DFT results

Calculations on Hf₂Nb₂WC₅ (R-3m, No. 166) with PET-OMAD-S (machine-learned potential) yield a volume of the conventional unit cell (hexagonal axes) of 337.9 Å³ and a number of formula units Z of 3.
With PET-MAD-S 1.6 (machine-learned potential), we obtain for CoIrGe₂ (Pmn2₁, No. 31) a unit cell volume (8 atoms) of 115.6 Å³ and a volume per atom of 14.45 Å³.